Computed values

| Crystal | Symmetry | Functional | Remark | Result | observed |
|---|---|---|---|---|---|
| In2TeO6 | P321 | r2SCANh | - | electronic contribution to the dielectric constant 3.80; lowest zone-centre optical mode frequency 104 cm-1; highest phonon frequency at Γ with the non-analytical term correction 791 cm-1 | - |
| rock-salt SrS | Fm-3m | DFT-HSE06 | - | electronic contribution to the dielectric constant 4.21; optical index n 2.05; optical birefringence 0.000; normal-incidence reflectance below the band gap 0.119; high-frequency polarizability α∞ 6.72 Å³ per formula unit | electronic permittivity 4.4 (rock-salt), refractive index 2.107 (B1, at 589 nm) |
| Li4Be3P3O12Cl | P-43n | DFT-r2SCAN | - | electronic contribution to the dielectric constant 2.41; phonon contribution to the static permittivity 2.62; optical index n 1.55; optical birefringence 0.000; normal-incidence reflectance below the band gap 0.047; high-frequency polarizability α∞ 19.7 Å³ per formula unit | - |
| CuCoZrS4 | Imma | DFT-r2SCAN | has imaginary modes | electronic contribution to the dielectric constant 15.5; optical index n 3.93; optical birefringence 0.352; normal-incidence reflectance below the band gap 0.353; high-frequency polarizability α∞ 24.7 Å³ per formula unit; highest polar LO phonon frequency 403 cm-1 | - |